r2SCAN meta-GGA gives tetragonal ordered Y3Mg0.5Zn0.5 (I4/mmm, tetragonal) an energy above hull (E_hull) of 55 meV atom⁻¹, an E_coh per atom of 3.56 eV per atom, a N(E_F) of 0.89 per eV per atom, a Sommerfeld parameter γ from the bare DOS at E_F of 8.44 mJ/(mol K²) and a density of 4.42 g/cm^3.
r2SCAN meta-GGA predicts that NiPt5 (P4/mmm) has an energy above hull (E_hull) of 11 meV atom⁻¹, an E_coh per atom of 5.57 eV per atom, a N(E_F) of 1.05 per eV per atom, a Sommerfeld parameter γ from the bare DOS at E_F of 14.82 mJ/(mol K²), a density of 19.6 g/cm^3 and a ΔH_f (incl. SOC) of -0.050 eV per atom.
r2SCAN meta-GGA gives NiRu3As4 (Pm) an energy above hull (E_hull) of 24 meV atom⁻¹, an E_coh per atom of 4.70 eV per atom, a N(E_F) of 0.31 per eV per atom, a Sommerfeld parameter γ from the bare DOS at E_F of 5.76 mJ/(mol K²) and a density of 9.14 g/cm^3.
r2SCAN meta-GGA gives VFe4Zn (F-43m) an energy above hull (E_hull) of 114 meV atom⁻¹, an E_coh per atom of 4.11 eV per atom, a N(E_F) of 0.33 per eV per atom, a Sommerfeld parameter γ from the bare DOS at E_F of 4.62 mJ/(mol K²) and a density of 7.41 g/cm^3.
r2SCAN meta-GGA gives Ti3Ru4Al (R-3m) an energy above hull (E_hull) of 7 meV atom⁻¹, an E_coh per atom of 6.21 eV per atom, a N(E_F) of 0.50 per eV per atom, a Sommerfeld parameter γ from the bare DOS at E_F of 9.36 mJ/(mol K²) and a density of 8.45 g/cm^3.
r2SCAN meta-GGA gives tetragonal Ni4RhPt5 (P4/mmm, tetragonal) an energy above hull (E_hull) of 7 meV atom⁻¹, an E_coh per atom of 5.36 eV per atom, a N(E_F) of 0.99 per eV per atom, a Sommerfeld parameter γ from the bare DOS at E_F of 23.4 mJ/(mol K²), a density of 16.23 g/cm^3 and a ΔH_f (incl. SOC) of -0.104 eV per atom.
r2SCAN meta-GGA gives orthorhombic La3Co2Ge3 (Cmcm, orthorhombic) an energy above hull (E_hull) of 98 meV atom⁻¹, an E_coh per atom of 4.72 eV per atom, a N(E_F) of 0.42 per eV per atom, a Sommerfeld parameter γ from the bare DOS at E_F of 7.84 mJ/(mol K²) and a density of 6.90 g/cm^3.
r2SCAN meta-GGA predicts that tetragonal NbPd4Al5 (P4/mmm, tetragonal) has an energy above hull (E_hull) of 55 meV atom⁻¹, an E_coh per atom of 4.86 eV per atom, a N(E_F) of 0.33 per eV per atom, a Sommerfeld parameter γ from the bare DOS at E_F of 7.7 mJ/(mol K²) and a density of 7.39 g/cm^3.
r²SCAN+rVV10 predicts that tetragonal Ba2CuAg3Sb4 (P-4m2, tetragonal) has an energy above hull (E_hull) of 40 meV atom⁻¹, an E_coh per atom of 3.47 eV per atom, a N(E_F) of 0.32 per eV per atom, a Sommerfeld parameter γ from the bare DOS at E_F of 7.6 mJ/(mol K²), a density of 7.33 g/cm^3 and a ΔH_f (incl. SOC) of -0.547 eV per atom.
r2SCAN meta-GGA gives tetragonal Y2Ir4CuP3 (P-4m2, tetragonal) an energy above hull (E_hull) of 58 meV atom⁻¹, an E_coh per atom of 6.07 eV per atom, a N(E_F) of 0.30 per eV per atom, a Sommerfeld parameter γ from the bare DOS at E_F of 7.1 mJ/(mol K²), a density of 11.44 g/cm^3 and a ΔH_f (incl. SOC) of -0.969 eV per atom.
r²SCAN+rVV10 gives CrGeTe4 (Imma) an energy above hull (E_hull) of 106 meV atom⁻¹, an E_coh per atom of 3.12 eV per atom, a N(E_F) of 0.55 per eV per atom, a Sommerfeld parameter γ from the bare DOS at E_F of 7.74 mJ/(mol K²), a density of 6.34 g/cm^3 and a ΔH_f (incl. SOC) of -0.153 eV per atom.
r2SCAN meta-GGA gives trigonal BiRhTiO6 (P312, trigonal) an energy above hull (E_hull) of 82 meV atom⁻¹, an E_coh per atom of 5.00 eV per atom, a N(E_F) of 0.28 per eV per atom, a Sommerfeld parameter γ from the bare DOS at E_F of 5.94 mJ/(mol K²), a density of 7.14 g/cm^3 and a ΔH_f (incl. SOC) of -1.673 eV per atom.
r2SCAN meta-GGA gives monoclinic Ti4VS8 (C2/m, monoclinic) an energy above hull (E_hull) of 0.0 meV atom⁻¹, an E_coh per atom of 5.18 eV per atom, a N(E_F) of 0.41 per eV per atom, a Sommerfeld parameter γ from the bare DOS at E_F of 12.5 mJ/(mol K²) and a density of 3.50 g/cm^3.
r2SCAN meta-GGA gives rhombohedral Ca3LaMg8 (R3m, rhombohedral) an energy above hull (E_hull) of 4 meV atom⁻¹, an E_coh per atom of 2.12 eV per atom, a N(E_F) of 0.66 per eV per atom, a Sommerfeld parameter γ from the bare DOS at E_F of 18.6 mJ/(mol K²) and a density of 2.22 g/cm^3.
r2SCAN meta-GGA predicts that cubic HfPdAgZn (F-43m, cubic) has an energy above hull (E_hull) of 113 meV atom⁻¹, an E_coh per atom of 4.03 eV per atom, a N(E_F) of 0.56 per eV per atom, a Sommerfeld parameter γ from the bare DOS at E_F of 5.28 mJ/(mol K²), a density of 11.42 g/cm^3 and a ΔH_f (incl. SOC) of -0.326 eV per atom.
r2SCAN meta-GGA gives monoclinic Cr2Co5Ni4 (C2/m, monoclinic) an energy above hull (E_hull) of 126 meV atom⁻¹, an E_coh per atom of 4.37 eV per atom, a N(E_F) of 0.88 per eV per atom, a Sommerfeld parameter γ from the bare DOS at E_F of 22.7 mJ/(mol K²) and a density of 8.60 g/cm^3.